First-principles data

r2SCAN meta-GGA gives Rh₂SnAs (P6̄m2) a net magnetic moment of 0.00 μB/formula unit.